Computed values

With r2SCAN+U, we obtain for FeSnO3(OH) (space group Pmc2_1, No. 26) a theoretical density of 5.25 g cm⁻³ and a formation energy with respect to competing phases of 87 meV per atom.
Calculations on zinc-blende ZnS (space group F-43m, No. 216) (biaxial ε∥ = +1%, (001) plane) with GGA-PBE yield an E(ε) − E(0) of 0.886 meV per atom and a mean in-plane normal stress in the tension-positive convention of 0.863 GPa.
Calculations on InAlN2 (space group R3m, No. 160) (biaxial ε∥ = -0.8%, (0001) plane) with GGA-PBEsol (remark: without LO-TO splitting) yield a highest-frequency Γ mode without LO–TO splitting of 724 1/cm.
With r2SCAN+D4, we obtain for AtO3H (space group P2_12_12_1, No. 19) a theoretical density of 7.07 g cm⁻³ and a formation energy with respect to competing phases of 19 meV per atom.
With r2SCAN+U, we obtain for BaSrFe2O6 (space group R-3m, No. 166) a theoretical density of 5.71 g cm⁻³, a formation energy with respect to competing phases of 31 meV per atom and a density of states at the Fermi level of 0.10 per eV per atom.
With GGA-PBEsol, we obtain for NiCuAl (space group P3m1, No. 156) a ⟨ρλ⟩ (orientational average) of 8.519 10⁻¹⁶ Ω m², an in-plane ρλ product of 8.706 10⁻¹⁶ Ω m², a product of resistivity and electron mean free path along the c direction of 8.168 10⁻¹⁶ Ω m², a Poisson's ratio (Hill) of 0.327, a polycrystalline longitudinal sound velocity of 5.807 km s⁻¹ and a polycrystalline transverse sound velocity of 2.943 km s⁻¹.
Calculations on CoSe2Cl2 (space group P2/m, No. 10) with r2SCAN+rVV10 yield a width of the photon-energy interval showing hyperbolic behaviour of 1.09 eV, a chroma C* of 5, a L* of 63, a redness (a*) of 1, a b* color value (+ yellow, − blue) of 5 and a minimum ħω_p over polarizations of 0.13 eV.
With GGA-PBEsol, we obtain for thorium dicarbide (space group I4/mmm, No. 139) a formation energy of -0.23 eV per atom. As measured, ThC2 (monoclinic, C2/c) has a formation enthalpy of -122.2 kJ/mol (298 K).